Simulation summary

* hexagonal HfZr2 [P-62m, #189]: r²SCAN hafnium electric field gradient (Vzz) 9.72 ×10²¹ V/m², electric field gradient asymmetry η at the hafnium nucleus 0.00, absolute value of the nuclear quadrupole coupling constant of hafnium 792 MHz, frequency of the uppermost Hf NQR line 170 MHz